DFT results

Within Eliashberg theory (on r2SCAN's linear response, with PBEsol's spin-orbit correction), Hf4C3 in R-3m is found to have a γ (r2SCAN, with SOC correction if any) of 8.85 mJ/(mol K²), a r2SCAN superconducting critical temperature from the anisotropic Eliashberg equations with any spin–orbit coupling (SOC) correction applied of 0.4 K, an EPC constant λ of 0.38, an isotropic Eliashberg Tc (r2SCAN, SOC-corrected where applicable) of 0.0 K, a λep⟨(ħω)²⟩ in r²SCAN, including any correction for spin–orbit coupling of 372 meV² and an ωln of 13.7 meV. Within r2SCAN+U, AgCoPO4 in I-4 is found to have a shear elastic modulus of 14.6 GPa, a modulus of elasticity of 41.3 GPa, a Poisson ratio of 0.41, a mass per unit volume of 4.33 g/cc, a bulk modulus −V(∂P/∂V) of 77.1 GPa and an elastic anisotropy (universal index) of 0.82. Within r2SCAN, Pt₅RhW₂ in Amm2, #38 is found to have a mean Bader basin volume V_Bader of W of 12.7 Å^3, a mean Bader basin volume V_Bader of Rh of 14.3 Å^3 and a mean Bader basin volume V_Bader of Pt of 16.2 Å^3. Within HSE06, BaGa₂Te₄ in Cccm, #66 is found to have a volume per atom of 36.0 Å3/atom. SSe₂Sr₆Te₃ in C2/m, #12 was studied in r2SCAN+rVV10, where its m*h,b equals 0.60 m_e, its mh* at 23° from [101] equals 0.61 m_e and its mh* at 18° from [101̄] equals 1.1 m_e. Within r2SCAN, Al₂Cu₄ZnZr in R3̄m, #166 is found to have a zirconium 4d density of states at the Fermi energy per eV per zirconium atom of 1.12, a copper 3d density of states at the Fermi energy per eV per copper atom of 0.11, a zinc 3d density of states at the Fermi energy per eV per zinc atom of 0.010 and an aluminum 3p density of states at the Fermi energy per eV per aluminum atom of 0.40. Within r2SCAN, ordered Cu₃Ta₀.₅Nb₀.₅Se₄ in F4̄3m, #216 is found to have an avg. on-site spring constant k of Cu of 75 N/m, an avg. on-site spring constant k of Ta of 365 N/m, an avg. on-site spring constant k of Nb of 351 N/m and an avg. on-site spring constant k of Se of 148 N/m. Within r2SCAN+rVV10, La₃PTe₂ in C2/c, #15 is found to have an ε1 at 633 nm of 4.3 and a dielectric loss factor ε″ at 633 nm wavelength of 1.9. MnRh2IrO8 in Cmmm was studied in r2SCAN+U, where its enthalpy of formation equals -1.25 eV atom⁻¹. Within r2SCAN+U, BaCF₂MnO₃ in P6₃/m, #176 is found to have a bulk modulus of 66 GPa. AgF₆GaMg in P3̄1c, #163 was studied in r2SCAN, where its r.m.s. amplitude of thermal vibration of Ag along the c-axis at T = 298 K equals 0.112 Å, its √⟨u_⊥c²⟩ of Ag at 298 K equals 0.134 Å, its r.m.s. amplitude of thermal vibration of Mg along the c-axis at T = 298 K equals 0.137 Å, its √⟨u_⊥c²⟩ of Mg at 298 K equals 0.098 Å, its r.m.s. amplitude of thermal vibration of Ga along the c-axis at T = 298 K equals 0.123 Å and its √⟨u_⊥c²⟩ of Ga at 298 K equals 0.094 Å. Rh₄Sn₄Y₃ in Immm, #71 was studied in r2SCAN, where its reflectance at a wavelength of 450 nm equals 38 %, its reflectance at a wavelength of 550 nm equals 46 %, its reflectance at a wavelength of 633 nm equals 51 % and its reflectance at a wavelength of 650 nm equals 52 %. Within r2SCAN, Sc3Au2Ga4 in C2/m is found to have a scandium 3d density of states at the Fermi energy per eV per scandium atom of 0.84, a gold 5d density of states at the Fermi energy per eV per gold atom of 0.085, a gallium 4s density of states at the Fermi energy per eV per gallium atom of 0.025 and a gallium 4p density of states at the Fermi energy per eV per gallium atom of 0.16. Sc4AuGeC2 in P-6m2 was studied in r2SCAN, where its bulk resistivity times mean free path along the axis where the product is largest equals 228 ×10⁻¹⁶ Ω m² and its degree of transport spin polarisation equals -4 %. C₅H₅NICl in P1̄, #2 was studied in r2SCAN+rVV10, where its conduction-band effective mass at 9° from [011̄] equals 1.9 m_e, its effective mass of electrons at an angle of 7° to the crystallographic a axis equals 6.2 m_e and its conduction-band effective mass at 3° from [011] equals 28 m_e. Within PBEsol, CaK₂Te₂ in Ibam, #72 is found to have a lowest optical-branch frequency at the BZ center (negative for an imaginary mode) of 26.77 1/cm, an orientationally averaged electronic relative permittivity εr,∞ of 4.031 and a directionally averaged long-wavelength refractive index of 2.008. a-As₀.₁₈S₀.₈₂ was studied in r2SCAN+rVV10 (remark: a learned potential made the glass), where its dens. equals 2.44 g/cc. A vacant O site in MgO₅Se₂ in Pbcn, #60 (Wyckoff 8d, x = 0.19, y = 0.21, z = 0.16) was studied in r2SCAN with HSE06 band edges (remark: further charges may be stable), where its (2+/+) double donor level above the valence band equals 1.27 eV, its (2+/+) double donor level below the conduction band equals 3.13 eV, its (+/0) donor level above the valence band equals 1.67 eV and its (+/0) donor level below the conduction band equals 2.72 eV. Within r2SCAN, ZrTi2Al4 in I4/mmm is found to have an average Zr Bader charge of 1.27 e, an average Ti Bader charge of 0.87 e and an average Al Bader charge of -0.75 e. Al₂As₂CaO₇ in R32, #155 was studied in r2SCAN, where its Fröhlich coupling constant αh equals 8.6 and its dimensionless Fröhlich coupling strength for conduction electrons equals 3.8. Within r2SCAN, Ga₆Mg₄Pt₇ in Im3̄m, #229 is found to have a volume per atom of 16.1 Å3/atom. Cl₈MnPb₂Sr in P2/m, #10 was studied in r2SCAN+U+rVV10, where its energy above hull (E_hull) equals 73 meV/atom, its mass per unit volume equals 4.01 g/cc and its spin-orbit-corrected formation energy per atom equals -1.692 eV atom⁻¹. Within r2SCAN with HSE06 band edges, a Sr dopant on an Ag site in AgBi₃O₁₀P₂ in P1, #1 is found to have a (+/0) donor level above the valence band of 2.80 eV and a (+/0) donor level below the conduction band of 0.92 eV. Mg₅Sc₄ in I4/mmm, #139 was studied in WC, where its DOS near EF (about ±0.4 eV) equals 1.014 states/eV per atom. Within optPBE-vdW, a Ni dopant on a Pt site in Mg₅PtRh₂ in Pbam, #55 (substituted fraction x = 1/4) is found to have a ΔE_sub of 1.57 eV. CsO₈P₂Sb in P3̄, #147 (evaluated at temperature T = 300 K) was studied in r2SCAN, where its single-grain lattice thermal conductivity κl (a axis, 100 nm grain) equals 2.5 W m⁻¹ K⁻¹, its κL along b in a single 100 nm grain equals 2.5 W m⁻¹ K⁻¹ and its intragrain lattice thermal conductivity along c for a grain size of 100 nm equals 0.73 W m⁻¹ K⁻¹. Within PET-MAD-S 1.6 (machine-learned potential), ordered BaSr₀.₅Ca₀.₅Sb in P4̄m2, #115 is found to have an enthalpy of formation of -1.06 eV atom⁻¹. Within r2SCAN with HSE06 band edges, a Cl dopant on an O site in ordered Mg₀.₅Zn₀.₅O in P3m1, #156 (1a (0, 0, 0.61), allowed μi giving the lowest defect ΔHf) is found to have a midgap formation energy of -0.09 eV. Within r2SCAN+rVV10, ILuO₃Ti in C2/m, #12 is found to have a conduction-band effective mass of 7.40 m_e. Within r2SCAN with HSE06 band edges, a Sm interstitial in Li₃Sb₂Sm in P3̄m1, #164 (at the allowed chemical potentials that minimize its formation energy) (remark: further charges may be stable) is found to have a defect formation energy ΔHD,q (q = +3, EF = EV) of 1.40 eV and a defect formation energy ΔHD,q (q = +2, EF = EV) of 1.27 eV. Within SCAN, Pt₄S₄Se₆Ti in P3m1, #156 is found to have a DOS near EF (about ±0.4 eV) of 0.183 states/eV per atom. InSbTe3 in Cmm2 was studied in vdW-DF-C09, where its DOS near EF (about ±0.4 eV) equals 0.359 states/eV per atom.